{"compound": "NpAl3", "space_group": "Pm-3m", "method": "r2SCAN", "calculated density [g cm⁻³]": 6.80, "measured": "density 6.817 g/cm³ (X-ray density)"}